According to r2SCAN+U, FeWO<sub>4</sub> [#2] has a modulus of rigidity of 61 GPa and an E-modulus of 161 GPa. At the r2SCAN level, LaY15O24 [C2] (remark: signs depend on the cell's orientation) shows an ionic part of the EO coefficient r<sub>32</sub> of 0.16 pm/V, an ionic part of the EO coefficient r<sub>61</sub> of -0.09 pm/V, an ionic part of the EO coefficient r<sub>22</sub> of 0.14 pm/V, an ionic part of the EO coefficient r<sub>43</sub> of 0.07 pm/V, an ionic part of the EO coefficient r<sub>12</sub> of 0.01 pm/V and an ionic part of the EO coefficient r<sub>63</sub> of -0.05 pm/V. According to r2SCAN+U, Co2Mn3Cr(PO4)6 [P1] has an n-type DOS effective mass of 1.6 m0, a N<sub>c</sub> at room temperature of 5.2e+19 per cm³, an energy separation to the next conduction band of the same spin of 0.39 eV, an exchange splitting between the conduction band minima of the two spin channels of 0.24 eV, an effective hole mass of 3.7 m0 and a valence band DOS mass of 2.8 m0. According to r2SCAN + SOC, MgAgAs-type TmAuSn (remark: The undoped crystal's own electrons and holes change the coefficient by 10 μV/K or more up to 10²⁰ per cm³ at 300 K, up to 10²⁰ at 600 K and up to 10²⁰ at 900 K, and the second set's often at heavier doping and lower temperature too. Those values, of which some even have their sign reversed, hang on the overlap, and on giving electrons and holes the same relaxation time. r2SCAN can close a real gap. In the DFT code and without spin-orbit coupling, HSE06 gives these bands a gap of 0.19 eV) has an intrinsic conductivity per unit relaxation time (σ/τ) at room temperature of 6.6 ×10¹⁸ per Ω m s, an intrinsic conductivity per unit relaxation time (σ/τ) at T = 600 K of 11 ×10¹⁸ per Ω m s and an intrinsic conductivity per unit relaxation time (σ/τ) at T = 900 K of 17 ×10¹⁸ per Ω m s. At the r2SCAN + SOC level, free carriers (electrons) in La<sub>3</sub>YSc<sub>4</sub>O<sub>12</sub> [#6] shows a thermoelectric power (TEP) at 900 K with doping of 1e+18 per cubic centimetre of -732 μV K⁻¹, a thermoelectric power (TEP) at 900 K with doping of 1e+19 per cubic centimetre of -534 μV K⁻¹, a thermoelectric power (TEP) at 900 K with doping of 1e+20 per cubic centimetre of -338 μV K⁻¹ and a thermoelectric power (TEP) at 900 K with doping of 1e+21 per cubic centimetre of -155 μV K⁻¹. According to r2SCAN+rVV10, PtS2 [R-3m] has an average Pt Bader charge of 0.54 e and an average S Bader charge of -0.27 e. According to r2SCAN, the (10-11) facet of TmMn<sub>6</sub>Ge<sub>6</sub> [#191] has a WF of 4.5 eV. According to r2SCAN+D3(BJ), TeSe2 [P-3m1] has a ΔE relative to P41212 of -116.3 meV atom⁻¹. According to r2SCAN, ScZrInGa [#99] (remark: metallic, and in good metals electrons carry most of the heat) has an electronic part of the thermal conductivity at room temperature derived from the electrical resistivity via the W–F law of 18 W m-1 K-1, a Pugh's ratio B/G of 2.19, a compressional wave velocity of 4.70 km/s, a transverse sound velocity of 2.50 km/s, an average elastic wave velocity v<sub>m</sub> of 2.79 km/s, a Debye temperature θ<sub>D</sub> of 305 K and a minimal lattice thermal conductivity (k<sub>min</sub>) of 0.72 W m-1 K-1. According to r2SCAN+rVV10, the (301) surface of SF4 [Fdd2] has a surface energy γ of 0.1 J m-2. According to r2SCAN, Ce8TaS17 [C2/m] has an average Ce Bader charge of 1.97 e, an average Ta Bader charge of 2.26 e and an average S Bader charge of -1.06 e. According to r2SCAN, V3Cr2 [I4/mmm] has a maximum local magnetic moment of 1.31 μ_B, a net magnetization of 0.17 T and an abs((N_↑ − N_↓)/(N_↑ + N_↓)) at E<sub>F</sub> of 46 %. According to r2SCAN+D3(BJ), NiS<sub>2</sub> [#164] has a lowest ω<sub>opt</sub>(Γ) (< 0 if imaginary) of 252.5 cm⁻¹. According to r2SCAN, PdAg2F [P4/mmm] has a plasma frequency ω<sub>p</sub> of 4.62 eV, a square root of the mean-square Fermi velocity of 7.41 ×10⁵ m/s, a ρ<sub>0λ</sub> product of 17.9 ×10⁻¹⁶ Ω m², an ω<sub>p</sub>,min of 2.26 eV, a maximum plasma frequency of 5.42 eV and a resistivity × MFP along the best axis of 13.0 ×10⁻¹⁶ Ω m². According to r2SCAN, Sc2MgIn3 [Cmmm] has a reflection dip wavelength λ<sub>dip</sub> of 700 nm and a reflectance at the dip of 53 %. According to r2SCAN+rVV10, K<sub>3</sub>La<sub>2</sub>PuS<sub>6</sub> [#12] has a net magnetization of 0.17 T. At the r2SCAN level, Ti<sub>5</sub>Co<sub>4</sub>Rh [#123] shows a ρλ product along the least favorable axis of 57.9 ×10⁻¹⁶ Ω m². At the r2SCAN level, Sc<sub>2</sub>Zn<sub>6</sub>Ge<sub>3</sub> [#189] shows a volume-normalized absorption cross section of a small nanosphere in water (400–700 nm) of 8.8 μm²/μm³ and a volume-normalized absorption cross section of a small nanosphere in water (700–1350 nm) of 2.3 μm²/μm³. According to r2SCAN, SrBiO<sub>2</sub>Br [#63] has a vibrational contribution to the free energy at 50 K of 40 meV atom⁻¹, a vibrational contribution to the free energy at 100 K of 36 meV atom⁻¹, a vibrational contribution to the free energy at 200 K of 16 meV atom⁻¹, a vibrational contribution to the free energy at 298 K of -13 meV atom⁻¹, a vibrational contribution to the free energy at 600 K of -142 meV atom⁻¹ and a vibrational contribution to the free energy at 1000 K of -372 meV atom⁻¹. According to r2SCAN, Ba2Au2SnAs [P-6m2] has a Sn magnetic moment of 0.05 μ_B. At the r2SCAN+D4 level, YSi2 [P6/mmm] shows a heat of formation of -0.6 eV per atom. At the HSE06 with r2SCAN's spin-orbit shift level, a vertical WTeSe/HfSe<sub>2</sub> heterostructure of monolayers shows a computed energy gap of HfSe<sub>2</sub> of 1.13 eV and a computed energy gap of WTeSe of 1.49 eV. At the r2SCAN level, Zr5Cu4Al [P4/mmm] shows an average Zr Bader charge of 1.16 e, an average Cu Bader charge of -1.22 e and an average Al Bader charge of -0.92 e. According to r2SCAN, PrPt3B [P4mm] has a D(E<sub>F</sub>) with spin-orbit interaction of 0.12 per eV per atom.